Calculated properties

We ran r2SCAN meta-GGA on VAlB (space group Cmcm) and found that its calculated energy gap is 0.0 eV.
We ran r2SCAN meta-GGA on MnFe14Ge (space group Cmmm) and found that its shear elastic modulus is 64 GPa.
When WMo2O8 (space group P-3m1) ((001) plane strained biaxially by +2%) is calculated with HSE06 hybrid DFT, the calculated energy gap is 0.0 eV.
We ran HSE06 + spin-orbit coupling on electrons in K2CdP2O7 (space group C2/c) and found that its thermopower at 900 K for a doping level of 1e+18 cm⁻³ is -550 uV/K, its thermopower at 900 K for a doping level of 1e+19 cm⁻³ is -353 uV/K and its thermopower at 900 K for a doping level of 1e+20 cm⁻³ is -167 uV/K.
When KAsP2O8 (space group R-3) is calculated with r2SCAN meta-GGA, the P 3p PDOS per atom integrated over occupied states is 1.1, the occupied P 3p band center relative to the valence band maximum is -5.26 eV, the O 2p PDOS per atom integrated over occupied states is 5.0 and the occupied O 2p band center relative to the valence band maximum is -2.82 eV.
When Ba4AgAs (space group R-3m) is calculated with r2SCAN+rVV10 (remark: the magnetic order is undecided), the net spin moment is 0.1 Bohr magnetons per atom.
When EuIBr (space group Pnma) is calculated with r2SCAN+rVV10, the E_form is -2.1 eV per atom.
We ran r2SCAN meta-GGA on Ti3PO (space group Cmcm) and found that its intensity reflection coefficient at 450 nm is 51 %, its intensity reflection coefficient at 550 nm is 57 %, its intensity reflection coefficient at 633 nm is 58 % and its intensity reflection coefficient at 650 nm is 58 %.
We ran r2SCAN meta-GGA on Li2HPO4 (space group Pmn21) and found that its effective mass of electrons along the crystallographic c axis is 0.54 m_e, its conduction-band effective mass along a is 0.56 m_e and its me* along b is 0.63 m_e.
We ran r2SCAN with HSE06 band edges on a La dopant on a Sr site in double perovskite Sr2InNbO6 (space group P21/c) (remark: further charges may be stable) and found that its ZPL energy for hole capture by the 0 charge state is 4.39 eV, its Franck–Condon relaxation energy on hole trapping by the 0 charge state is 0.88 eV, its ⟨ħω⟩ (h⁺ capture, initial q = 0) is 76 meV, its HR factor S, lower limit (h⁺ capture, charge state 0) is 11.5, its classical NMP hole-capture barrier (initial charge state 0) is 3.53 eV and its emission maximum assuming radiative hole capture by a center of charge 0 is 3.51 eV.
We ran r2SCAN meta-GGA on NiTa3S6 (space group P6322) and found that its Ni 3d projected DOS at the Fermi level (states/eV per Ni atom) is 0.28, its Ta 5d projected DOS at the Fermi level (states/eV per Ta atom) is 0.53 and its S 3p projected DOS at the Fermi level (states/eV per S atom) is 0.083.
We ran r2SCAN meta-GGA on ZrTa3AlSn (space group Aem2) (1/1 superlattice) and found that its density of states within about 0.4 eV of the Fermi energy is 0.596 states/eV per atom.
When LiLa4AuO8 (space group Cmmm) is calculated with r2SCAN shifted to the HSE06 gap, the photon energy hν at the 1 per micron onset of direct absorption is 4.07 eV, the calculated optical absorption onset relative to Eg is 0.70 eV, the photon energy hν at the 10 per micron onset of direct absorption is 5.09 eV, the direct absorption coefficient at 589 nm is 0.00 per μm and the ideal solar conversion efficiency of a 0.5 micron thick PV cell without phonon-assisted absorption is 0.4 %.
We ran the learned potential PET-OMATPES, at its own relaxed structure and not DFT's on ZrTi2Ni3As (space group Cmcm) and found that its MLIP-relaxed volume is 14.67 A^3/atom, its formation energy from a machine learning potential at its own optimized geometries is -0.487 eV per atom and its energy relative to competing phases from a machine-learning potential at its own optimized geometries is 253 meV/atom.
When LiCmTe2 (space group R-3m) is calculated with HSE06 hybrid DFT, the calculated energy gap is 1.6 eV.
We ran r2SCAN meta-GGA on the (0001) facet of Zr2TaC2Sb2 (space group R-3m) and found that its surface energy per unit area is 0.1 J m⁻².
We ran r2SCAN+U on Ca3NpO6 (space group R-3) and found that its absolute local spin moment on Np including SOC is 0.98 Bohr magnetons.
When SrLaMnSnO6 (space group P1) is calculated with r2SCAN+U, the net spin moment is 0.4 Bohr magnetons per atom.
We ran r2SCAN+rVV10 on C9H13ClN2O6 (space group P21) and found that its E_form is -0.5 eV per atom.
When Ti3O3N2 (space group Cmcm) is calculated with r2SCAN meta-GGA, the εs is 40.
When Sc4Rh2ZnGa (space group R-3m) is calculated with r2SCAN meta-GGA, the 11 component of the elastic stiffness tensor in Voigt notation is 178 GPa, the 12 component of the elastic stiffness tensor in Voigt notation is 85.7 GPa, the 13 component of the elastic stiffness tensor in Voigt notation is 80.0 GPa, the 33 component of the elastic stiffness tensor in Voigt notation is 182 GPa, the 44 component of the elastic stiffness tensor in Voigt notation is 42.3 GPa and the 14 component of the elastic stiffness tensor in Voigt notation is -7.1 GPa.
When MnInTiSe3 (space group P21/m) is calculated with r2SCAN shifted to the HSE06 gap, the calculated optical absorption onset relative to Eg is 0.19 eV, the photon energy hν at the 10 per micron onset of direct absorption is 2.10 eV, the direct absorption coefficient at 589 nm is 10 per μm and the ideal solar conversion efficiency of a 0.5 micron thick PV cell without phonon-assisted absorption is 27.7 %.
When ordered Cd0.25Zn0.25Hg0.5Se0.75Te0.25 (space group Cm) is calculated with DFT (PBEsol), the transverse acoustic velocity vT in polycrystalline form is 1.506 km/s and the elastic-constant Debye temperature TD is 165.4 K.
We ran rev-vdW-DF2 on NbSn4S8Se2 (space group C2/m) and found that its density of states within about 0.4 eV of the Fermi energy is 0.219 states/eV per atom.